- In2AlSb3 [I-4m2], electron carriers: HSE06 + spin-orbit coupling maximum power factor divided by relaxation time at 300 K with a Seebeck coefficient magnitude of at least 100 μV/K 0.85 ×10¹⁰ W/(m K² s)
- norbergite-type Al3BO6, temperature: 300, grain: 20: r2SCAN highest principal lattice thermal conductivity (LTC) at 300 K from an r2SCAN phonon BTE calculation 18.11 W m-1 K-1, isotopically pure average lattice thermal conductivity at 300 K (r2SCAN, BTE) 15.23 W m-1 K-1, 4ph scattering rate Γ_4ph normalised by the total rate for heat-carrying modes at 300 K (BTE with r2SCAN force constants) 3.2 %, κ-weighted median phonon MFP (r2SCAN, BTE, 300 K) 38.8 nm, phononic thermal conductivity κph parallel to the crystallographic a axis at 300 K from the BTE at the r2SCAN level 18.11 W m-1 K-1, lattice contribution to the thermal conductivity along b at 300 K (Boltzmann transport, r2SCAN meta-GGA) 12.78 W m-1 K-1
- cadmium tin arsenide (101) (I-42d) deposited on tin telluride (110) (Fm-3m): r²SCAN+rVV10 interface separation energy 0.49 J/m^2, shortest nearest-neighbour distance across the interface 2.85 Å, interface dipole potential step ΔV 0.22 eV
- BaGe3Se4 [Pm]: r²SCAN+rVV10 distance to the convex hull 107 meV atom⁻¹, crystal binding energy relative to isolated atoms 3.87 eV atom⁻¹, volumetric mass density 5.30 g/cm^3
- SiGe(110) (F-43m) deposited on ruthenium disulfide (100) (Pa-3): r²SCAN+rVV10 interface separation energy 1.93 J/m^2, shortest nearest-neighbour distance across the interface 2.20 Å, interface dipole potential step ΔV 0.391 eV
- CaAu6Ga [P4/mmm]: r2SCAN ħω_p (intraband, unscreened) 4.92 eV, minimum principal-axis bare plasma energy ħω_p,min 4.04 eV, plasmonic figure of merit −ε′/ε″ at 633 nm 1.1, solar absorptance at zero transmittance 31 %, visible light transmittance of a 10 nm film 35 %, width of the hyperbolic frequency range 0.00 eV
- KZn4P3 [R-3m], K_i, under the most favorable growth conditions for the defect: r²SCAN with HSE06 band edges (remark: further charges may be stable) ΔHf (EF = E_VBM + Eg/2) 3.15 eV
- CsCuPuTe3 [Cmcm]: r²SCAN+rVV10 net spin moment 0.00 Bohr magnetons per atom